First-principles data

We ran r2SCAN meta-GGA on Sr₂Au₂Sn intermetallic (Immm) and found that its volume of the conventional unit cell (10 atoms) is 274.6 Å³ and its volume per atom is 27.46 Å³. When Ca₃Ag₃AsP₂ (P-62c) is calculated with GGA-PBEsol, the cell volume is 353.0 Å³ and the number of formula units Z is 2. When Al₅Ga₃P₄As₄ (P1) is calculated with GGA-PBEsol, the volume of the unit cell is 276.5 Å³, the number of formula units Z is 1 and the volume per atom is 17.28 Å³. When CdZn₃SeTeS₂ (Pmm2) is calculated with GGA-PBEsol, the cell volume V is 186.8 Å³ and the number of formula units Z is 1. When Y₃NO₃ (R-3m) is calculated with r2SCAN meta-GGA, the conventional cell volume (hexagonal axes) is 660.4 Å³, the number of atoms in the cell is 42 and the volume per atom is 15.72 Å³. When Cs4Au2AsP (Amm2) is calculated with PET-OMAD-S (machine-learned potential), the unit cell volume is 545.9 Å³ and the number of formula units Z is 2. We ran CHGNet 0.3.0 (machine-learned potential) on Pb2FeWO6 (Fm-3m) and found that its cell volume V is 541.5 Å³ and its number of atoms in the cell is 40. When Y₄AgGa₃ intermetallic (C2/m) is calculated with r2SCAN meta-GGA, the unit cell volume is 774.4 Å³ and the number of atoms in the cell is 32. When BiGa₃(NO₂)₄(NO₃)₁₆ (I-4) is calculated with HSE06+D3, the unit cell volume (160 atoms) is 2155 Å³. We ran r2SCAN meta-GGA on Sr3AlO4F (I4/mcm) and found that its cell volume V is 509.0 Å³ and its number of atoms in the cell is 36. We ran r2SCAN+U on NaCrO₂(SO₄) (Ama2) and found that its unit cell volume (Z = 4) is 491.8 Å³. We ran r2SCAN+U on KFe₂OF₅ (P4/mmm) and found that its conventional cell volume (Z = 1) is 121.5 Å³.